First-principles data

Crystal  Space group  System  Theory  Remark  Result
Ca2ZrTiSi2O10  #2  P dopant on a Si site (PSi)  r²SCAN with HSE06 band edges  further charges may be stable  zero-phonon transition energy for hole capture by the q = 0 defect 3.85 eV; Franck–Condon shift for hole capture at charge 0 0.97 eV; mean phonon energy E_ph for capture of a hole by the 0 charge state 86 meV; S (Huang–Rhys, lower bound) for h⁺ capture at q = 0 11.3; classical hole capture barrier from the configuration coordinate diagram (initial charge 0) 2.12 eV; PL band maximum ħω_max for radiative capture of a VBM hole in charge state 0 2.87 eV
KY3F10  #225  F self-interstitial (F_i)  r²SCAN with HSE06 band edges  -  zero-phonon line energy E_ZPL for capture of an electron by the defect with charge 0 7.43 eV; Franck–Condon shift for electron capture at charge 0 2.17 eV; average vibrational quantum for electron capture by a centre of charge 0 42 meV; lower bound on the HR factor for electron capture at charge 0 52.3; classical activation energy for non-radiative electron capture by a centre of charge 0 3.18 eV; peak photon energy emitted if electron capture by the 0 charge state is radiative 5.26 eV
CaTi2O4-type magnesium aluminum oxide  -  Li dopant on a Mg site (LiMg)  r²SCAN with HSE06 band edges  further charges may be stable  zero-phonon line energy E_ZPL for capture of an electron by the defect with charge 0 5.50 eV; Franck–Condon shift for electron capture at charge 0 1.48 eV; average vibrational quantum for electron capture by a centre of charge 0 74 meV; lower bound on the HR factor for electron capture at charge 0 20.1; classical activation energy for non-radiative electron capture by a centre of charge 0 2.71 eV; peak photon energy emitted if electron capture by the 0 charge state is radiative 4.01 eV
AgBi2InS5  Cmc21  Ni on In's site  r²SCAN with HSE06 band edges  -  zero-phonon transition energy for hole capture by the q = -2 defect 1.50 eV; classical hole capture barrier from the configuration coordinate diagram (initial charge -2) 0.07 eV
LuGG garnet  -  Ga-on-Lu antisite (GaLu)  r²SCAN with HSE06 band edges  further charges may be stable  zero-phonon line energy E_ZPL for capture of an electron by the defect with charge +1 4.21 eV; Franck–Condon shift for electron capture at charge +1 1.15 eV; average vibrational quantum for electron capture by a centre of charge +1 53 meV; lower bound on the HR factor for electron capture at charge +1 21.8; classical activation energy for non-radiative electron capture by a centre of charge +1 2.03 eV; peak photon energy emitted if electron capture by the +1 charge state is radiative 3.06 eV
alpha-trisilicon tetranitride  -  Al interstitial (Al_i)  HSE  further charges may be stable  zero-phonon line energy E_ZPL for capture of an electron by the defect with charge +2 3.76 eV; Franck–Condon shift for electron capture at charge +2 1.20 eV; peak photon energy emitted if electron capture by the +2 charge state is radiative 2.57 eV; emission FWHM at 300 K for electron capture in charge state +2 0.70 eV
Ga2SiSe  I-42d  Pm on Ga's site  r²SCAN with HSE06 band edges  -  zero-phonon line energy E_ZPL for capture of an electron by the defect with charge +2 1.21 eV; Franck–Condon shift for electron capture at charge +2 0.32 eV; average vibrational quantum for electron capture by a centre of charge +2 17 meV; lower bound on the HR factor for electron capture at charge +2 18.5; classical activation energy for non-radiative electron capture by a centre of charge +2 0.61 eV; peak photon energy emitted if electron capture by the +2 charge state is radiative 0.89 eV
orthorhombic dibarium silicate  #62  C dopant on an O site (CO), site 4c at 0.49 0.25 0.58  HSE  -  zero-phonon line energy E_ZPL for capture of an electron by the defect with charge +1 3.54 eV; classical activation energy for non-radiative electron capture by a centre of charge +1 0.00 eV
chalcopyrite CuBS2  -  missing S atom (VS)  r²SCAN with HSE06 band edges  further charges may be stable  zero-phonon transition energy for hole capture by the q = -1 defect 1.56 eV; Franck–Condon shift for hole capture at charge -1 0.17 eV; mean phonon energy E_ph for capture of a hole by the -1 charge state 49 meV; classical hole capture barrier from the configuration coordinate diagram (initial charge -1) 2.83 eV; PL band maximum ħω_max for radiative capture of a VBM hole in charge state -1 1.39 eV; emission bandwidth at 300 K for hole capture by a center of charge -1 0.25 eV
Zn3WN4  #31  O dopant on a N site (ON), site 2a at 0 0.83 0.15  r²SCAN with HSE06 band edges  -  zero-phonon transition energy for hole capture by the q = 0 defect 3.10 eV; Franck–Condon shift for hole capture at charge 0 0.51 eV; mean phonon energy E_ph for capture of a hole by the 0 charge state 82 meV; S (Huang–Rhys, lower bound) for h⁺ capture at q = 0 6.2; classical hole capture barrier from the configuration coordinate diagram (initial charge 0) 3.28 eV; PL band maximum ħω_max for radiative capture of a VBM hole in charge state 0 2.59 eV
rock-salt strontia  #225  N dopant on an O site (NO)  r²SCAN with HSE06 band edges  -  zero-phonon transition energy for hole capture by the q = -1 defect 2.59 eV; Franck–Condon shift for hole capture at charge -1 0.82 eV; mean phonon energy E_ph for capture of a hole by the -1 charge state 41 meV; S (Huang–Rhys, lower bound) for h⁺ capture at q = -1 20.1; classical hole capture barrier from the configuration coordinate diagram (initial charge -1) 0.95 eV; PL band maximum ħω_max for radiative capture of a VBM hole in charge state -1 1.77 eV
BiMg2O2(PO4)  #62  F dopant on an O site (FO), site 8d at 0.0 0.5 0.83  r²SCAN with HSE06 band edges  -  zero-phonon transition energy for hole capture by the q = -1 defect 3.66 eV; Franck–Condon shift for hole capture at charge -1 1.41 eV; mean phonon energy E_ph for capture of a hole by the -1 charge state 39 meV; classical hole capture barrier from the configuration coordinate diagram (initial charge -1) 0.90 eV; PL band maximum ħω_max for radiative capture of a VBM hole in charge state -1 2.25 eV; emission bandwidth at 300 K for hole capture by a center of charge -1 0.69 eV